Computed values

wurtzite ZnO (P63mc), Si on Zn's site next to a vacancy of Zn | r2SCAN | lowest energy found relative to the nearest pair (charge 0, 4.56 Å apart): 0.63 eV